First-principles data

Q: What does r2SCAN+rVV10 give for MgCPH6Cl3 (P1)?
A: The unit cell volume (24 atoms) is 347.5 Å³ and the volume per atom is 14.48 Å³.

Q: What does r2SCAN+rVV10 give for potassium tetrafluorobromate (KBrF4) (I4/mcm)?
A: The cell volume V is 407.8 Å³ and the number of atoms in the cell is 24.

Task: estimate the PET-OMat-S (machine-learned potential) result for Zn2STe (P-4m2).
Answer: conventional cell volume 98.73 Å³, number of formula units Z 1 and volume per atom 24.68 Å³

Q: What does mBEEF give for Ni2PtB (Cmcm)?
A: The unit cell volume (16 atoms) is 163.5 Å³ and the volume per atom is 10.22 Å³.

Task: estimate the AM05 result for tetragonal silver gallium sulfide.
Answer: conventional cell volume 337.6 Å³ and number of atoms in the cell 16

Q: What does MACE-MPA-0 (machine-learned potential) give for SnAu2Ni (F-43m)?
A: The volume of the conventional unit cell (Z = 4) is 277.5 Å³ and the volume per atom is 17.34 Å³.

Task: estimate the PBE+D3(BJ) result for ordered In0.75Ga0.25Se0.5S0.5 (R3m).
Answer: volume of the unit cell (hexagonal axes) 633.3 Å³ and number of atoms in the cell 24

Q: What does PBEsol give for Al2Pt2Rh (Cmmm)?
A: The cell volume V is 143.1 Å³, the number of formula units Z is 2 and the volume per atom is 14.31 Å³.